Simulation summary

1. Sc2MgPt4Ga (R-3m): r2SCAN field gradient Vzz (Sc) 0.20 ×10²¹ V/m², field gradient's asymmetry (Sc) 0.00, quadrupole coupling size (Sc) 1.04 MHz, highest NQR line (Sc) 0.223 MHz, field gradient Vzz (Mg) -0.02 ×10²¹ V/m², field gradient Vzz (Ga) -0.34 ×10²¹ V/m²
2. C14H10ClN3Pd (C2/c, #15): r²SCAN+rVV10 field gradient Vzz (Cl) 13.4 ×10²¹ V/m², field gradient's asymmetry (Cl) 0.06, quadrupole coupling size (Cl) 26.5 MHz, highest NQR line (Cl) 13.3 MHz
3. Rb2Pb(SeO4)2 (R-3m): r2SCAN field gradient Vzz (Se) -1.73 ×10²¹ V/m², field gradient's asymmetry (Se) 0.00
4. EuHfB2O6 (R-3, #148): r2SCAN field gradient Vzz (O) -5.51 ×10²¹ V/m², field gradient's asymmetry (O) 0.99, quadrupole coupling size (O) 3.41 MHz, highest NQR line (O) 0.905 MHz
5. Ti6GeSi2 (P-62m, #189): r2SCAN field gradient Vzz (Ge) -3.54 ×10²¹ V/m², field gradient's asymmetry (Ge) 0.00, quadrupole coupling size (Ge) 16.8 MHz, highest NQR line (Ge) 2.79 MHz, field gradient Vzz (Si) 3.36 ×10²¹ V/m², field gradient's asymmetry (Si) 0.00
6. C15H10BrHgI2N3O (P21/m): r²SCAN+rVV10 field gradient Vzz (O) -15.5 ×10²¹ V/m², quadrupole coupling size (O) 9.62 MHz, highest NQR line (O) 2.88 MHz, field gradient Vzz (Br) 73.8 ×10²¹ V/m², field gradient's asymmetry (Br) 0.09
7. intermetallic Y2Cu7Al3 (P2/m, #10): r2SCAN field gradient Vzz (Y) 4.27 ×10²¹ V/m², field gradient's asymmetry (Y) 0.20
8. CaLa2Zn4Si4 (Immm): r2SCAN field gradient Vzz (Ca) -1.41 ×10²¹ V/m², field gradient's asymmetry (Ca) 0.03, quadrupole coupling size (Ca) 1.39 MHz, highest NQR line (Ca) 0.298 MHz, field gradient Vzz (La) -3.33 ×10²¹ V/m², field gradient's asymmetry (La) 1
9. calcium cobalt copper nitride (Ca2CoCuN) (P4/mmm, #123): r2SCAN field gradient Vzz (N) -2.57 ×10²¹ V/m², field gradient's asymmetry (N) 0.00, quadrupole coupling size (N) 1.27 MHz, highest NQR line (N) 0.952 MHz
10. silver mercury sulfide (AgHgS) (C2/m, #12): r²SCAN+rVV10 field gradient Vzz (Ag) -21.1 ×10²¹ V/m², field gradient's asymmetry (Ag) 0.07, field gradient Vzz (S) 5.70 ×10²¹ V/m², field gradient's asymmetry (S) 0.38, quadrupole coupling size (S) 9.57 MHz, highest NQR line (S) 4.90 MHz
11. thallium aluminum plutonium oxide (Tl2AlPu3O12) (C2/m, #12): r²SCAN+U field gradient Vzz (Tl) -7.97 ×10²¹ V/m², field gradient's asymmetry (Tl) 0.15, field gradient Vzz (Al) 2.14 ×10²¹ V/m², field gradient's asymmetry (Al) 0.02, quadrupole coupling size (Al) 7.58 MHz, highest NQR line (Al) 2.27 MHz
12. intermetallic FeAu2 (I4/mmm, #139): r2SCAN field gradient Vzz (Fe) 6.81 ×10²¹ V/m², field gradient's asymmetry (Fe) 0.00
13. Sr2CuAsP (Pmmn): r²SCAN+rVV10 field gradient Vzz (P) -2.71 ×10²¹ V/m², field gradient's asymmetry (P) 0.64
14. ScHf2Al3 (Imma): r2SCAN field gradient Vzz (Sc) 0.36 ×10²¹ V/m², field gradient's asymmetry (Sc) 0.69, quadrupole coupling size (Sc) 1.91 MHz, highest NQR line (Sc) 0.388 MHz
15. Sc11Pd4Al9 (Cmmm): r2SCAN field gradient Vzz (Pd) 13.1 ×10²¹ V/m², field gradient's asymmetry (Pd) 0.61, quadrupole coupling size (Pd) 208 MHz, highest NQR line (Pd) 58.8 MHz
16. FeMoO4 (P2/c): r²SCAN+U field gradient Vzz (Fe) 18.2 ×10²¹ V/m², field gradient's asymmetry (Fe) 0.04, field gradient Vzz (Mo) 9.38 ×10²¹ V/m², field gradient's asymmetry (Mo) 0.81, quadrupole coupling size (Mo) 4.99 MHz, highest NQR line (Mo) 1.36 MHz
17. Ca2MnTiO6 (P21/c): r²SCAN+U field gradient Vzz (Ca) -2.02 ×10²¹ V/m², field gradient's asymmetry (Ca) 0.68, quadrupole coupling size (Ca) 1.99 MHz, highest NQR line (Ca) 0.405 MHz, field gradient Vzz (Mn) -0.29 ×10²¹ V/m², field gradient's asymmetry (Mn) 0.24
18. NiRh2Sn6 (P21/c): r2SCAN field gradient Vzz (Ni) 1.68 ×10²¹ V/m², field gradient's asymmetry (Ni) 0.51, quadrupole coupling size (Ni) 6.59 MHz, highest NQR line (Ni) 3.44 MHz, field gradient Vzz (Rh) -3.18 ×10²¹ V/m², field gradient's asymmetry (Rh) 0.87
19. HfZrTiPd4As4 (Pm): r2SCAN field gradient Vzz (Hf) -9.07 ×10²¹ V/m², field gradient's asymmetry (Hf) 0.09, quadrupole coupling size (Hf) 739 MHz, highest NQR line (Hf) 158 MHz, field gradient Vzz (Zr) 4.32 ×10²¹ V/m², field gradient's asymmetry (Zr) 0.79
20. intermetallic NiPtBi4 (P2/m, #10): r²SCAN+rVV10 field gradient Vzz (Ni) 0.77 ×10²¹ V/m², field gradient's asymmetry (Ni) 0.40, quadrupole coupling size (Ni) 3.02 MHz, highest NQR line (Ni) 1.55 MHz
21. intermetallic Sc3MnZn2 (P4/mmm, #123): r2SCAN field gradient Vzz (Mn) 1.67 ×10²¹ V/m², field gradient's asymmetry (Mn) 0.00, quadrupole coupling size (Mn) 13.3 MHz, highest NQR line (Mn) 4.00 MHz, field gradient Vzz (Zn) -0.34 ×10²¹ V/m², field gradient's asymmetry (Zn) 0.00
22. sodium silver gold chloride (NaAg2AuCl8) (P2/m, #10): r²SCAN+rVV10 field gradient Vzz (Na) 1.31 ×10²¹ V/m², field gradient's asymmetry (Na) 0.64, quadrupole coupling size (Na) 3.29 MHz, highest NQR line (Na) 1.75 MHz
23. yttrium rhodium silicide (YRh2Si4) (Pnma, #62): r2SCAN field gradient Vzz (Y) 3.68 ×10²¹ V/m², field gradient's asymmetry (Y) 0.10
24. YAtBr2 (C2/m): r²SCAN+rVV10 field gradient Vzz (Y) -1.42 ×10²¹ V/m², field gradient's asymmetry (Y) 0.27, field gradient Vzz (At) -35.6 ×10²¹ V/m², field gradient's asymmetry (At) 0.19, field gradient Vzz (Br) -9.57 ×10²¹ V/m², field gradient's asymmetry (Br) 0.26
25. potassium yttrium copper phosphide (KYCu2P2) (P-3m1, #164): r2SCAN field gradient Vzz (K) -2.58 ×10²¹ V/m², field gradient's asymmetry (K) 0.00, quadrupole coupling size (K) 3.76 MHz, highest NQR line (K) 1.88 MHz, field gradient Vzz (Y) 0.14 ×10²¹ V/m², field gradient's asymmetry (Y) 0.00
26. Er5Ge3C (P6_3/mcm, #193): r2SCAN field gradient Vzz (Ge) 9.78 ×10²¹ V/m², field gradient's asymmetry (Ge) 0.20, quadrupole coupling size (Ge) 46.3 MHz, highest NQR line (Ge) 7.70 MHz, field gradient Vzz (C) -1.18 ×10²¹ V/m², field gradient's asymmetry (C) 0.00
27. Sc3Pd4In4 (Immm): r2SCAN field gradient Vzz (In) -11.2 ×10²¹ V/m², field gradient's asymmetry (In) 0.65, quadrupole coupling size (In) 209 MHz, highest NQR line (In) 33.6 MHz
28. Cu2Sr2SbAs (P-6m2, #187): r2SCAN field gradient Vzz (Sr) -1.25 ×10²¹ V/m², field gradient's asymmetry (Sr) 0.00, quadrupole coupling size (Sr) 9.18 MHz, highest NQR line (Sr) 1.53 MHz, field gradient Vzz (Sb) -0.33 ×10²¹ V/m², field gradient's asymmetry (Sb) 0.00
29. RbCuC2 (P4/mmm): r2SCAN field gradient Vzz (Rb) 9.47 ×10²¹ V/m², field gradient's asymmetry (Rb) 0.00, quadrupole coupling size (Rb) 30.6 MHz, highest NQR line (Rb) 15.3 MHz, field gradient Vzz (Cu) -18.7 ×10²¹ V/m², field gradient's asymmetry (Cu) 0.00
30. CaCu6Zn6 (Immm): r2SCAN field gradient Vzz (Ca) 1.22 ×10²¹ V/m², field gradient's asymmetry (Ca) 0.05, quadrupole coupling size (Ca) 1.20 MHz, highest NQR line (Ca) 0.258 MHz
31. samarium copper germanide (Sm3Cu4Ge4) (Immm, #71): r2SCAN field gradient Vzz (Cu) -1.77 ×10²¹ V/m², field gradient's asymmetry (Cu) 0.68, quadrupole coupling size (Cu) 9.44 MHz, highest NQR line (Cu) 5.07 MHz
32. strontium silver lead chloride (SrAg2PbCl8) (P-1, #2): r²SCAN+rVV10 field gradient Vzz (Pb) -3.83 ×10²¹ V/m², field gradient's asymmetry (Pb) 0.30